DFT (r2SCAN) gives Pt$_{2}$Ag$_{3}$Zn$_{4}$ (#12) an optical dielectric constant (real part, 633 nm) of -17 and an imaginary part of the dielectric constant at a wavelength of 633 nm of 9.5.
DFT (r2SCAN) predicts that Li$_{2}$La$_{2}$Rh$_{4}$B (#139) has an optical dielectric constant (real part, 633 nm) of 6.3 and an imaginary part of the dielectric constant at a wavelength of 633 nm of 20.
DFT (r2SCAN) predicts that Y$_{4}$ScS$_{4}$ (#87) has an optical dielectric constant (real part, 633 nm) of -8.8 and an imaginary part of the dielectric constant at a wavelength of 633 nm of 7.9.
DFT (r2SCAN) gives SrAuAl$_{4}$Ge$_{2}$ (#166) an optical dielectric constant (real part, 633 nm) of 13 and an imaginary part of the dielectric constant at a wavelength of 633 nm of 11.
DFT (r2SCAN) predicts that LaSn$_{5}$ (#71) has an optical dielectric constant (real part, 633 nm) of -16 and an imaginary part of the dielectric constant at a wavelength of 633 nm of 26.
DFT (r2SCAN) gives Sr$_{4}$Zn$_{3}$Si$_{5}$ (#187) an optical dielectric constant (real part, 633 nm) of 2.5 and an imaginary part of the dielectric constant at a wavelength of 633 nm of 14.
DFT (r2SCAN) predicts that AgAu$_{7}$Zn$_{2}$ (#139) has an optical dielectric constant (real part, 633 nm) of -19 and an imaginary part of the dielectric constant at a wavelength of 633 nm of 7.8.
DFT (r2SCAN) gives SrZn$_{6}$Ga$_{2}$ (#123) an optical dielectric constant (real part, 633 nm) of -1.9 and an imaginary part of the dielectric constant at a wavelength of 633 nm of 35.